Crystal, Space group, Method, Result
Au1 Mo1 Zr2, Fm-3m, PBEsol+SOC, volume of the unit cell (16 atoms) 295.8 Å³; volume per atom 18.49 Å³
Mg3Pt5, Cmmm, DFT-r2SCAN, volume of the unit cell 246.7 Å³; number of atoms in the cell 16
Ba1 Fe2 S3, Cmcm, DFT-PBEsol, volume of the unit cell 455.2 Å³; number of atoms in the cell 24; volume per atom 18.97 Å³
Mo1 O6 Sr3, R-3, r²SCAN+U, "volume of the unit cell (hexagonal axes, 60 atoms) 956.4 Å³"
Cr1 Re1 Ta2, Fm-3m, DFT-r2SCAN, volume of the unit cell 249.3 Å³; number of atoms in the cell 16
Mo1 Nb2 Ta4, Cmmm, PET-MAD-S 1.6 (machine-learned potential), volume of the unit cell 252.0 Å³; number of formula units Z 2
SrGe2Se3, Cm, r²SCAN+rVV10, volume of the unit cell (Z = 2) 308.9 Å³
Be1 Se1, P42/mnm, TM, volume of the unit cell 141.3 Å³; number of formula units Z 4; volume per atom 17.66 Å³
In3 N4 Zr1, Pm-3m, PET-MAD-S 1.6 (machine-learned potential), volume of the unit cell 100.9 Å³; number of atoms in the cell 8; volume per atom 12.61 Å³
Ba2 O6 Sn1 Zr1, Fm-3m, optB88-vdW, volume of the unit cell (40 atoms) 586.8 Å³
Al4 Co1 Ni3, P4/mmm, DFT-HSE06, volume of the unit cell (8 atoms) 94.73 Å³; volume per atom 11.84 Å³
Mo1 Ta1 Ti2 W2, Amm2, PET-OMAD-S (machine-learned potential), volume of the unit cell 191.6 Å³; number of formula units Z 2; volume per atom 15.97 Å³
B1 P1 S4, I-4, PET-OMAD-S (machine-learned potential), volume of the unit cell (Z = 2) 223.5 Å³
Fe3 Si1 Sn1, R3m, PET-OMat-S (machine-learned potential), "volume of the unit cell (hexagonal axes, Z = 6) 430.7 Å³"
Sr2Ho3Ir4Si10, P4/mbm, DFT-r2SCAN, volume of the unit cell (Z = 2) 701.9 Å³
Ni4 Si6 Y1, I-42m, DFT-r2SCAN, volume of the unit cell 307.7 Å³; number of formula units Z 2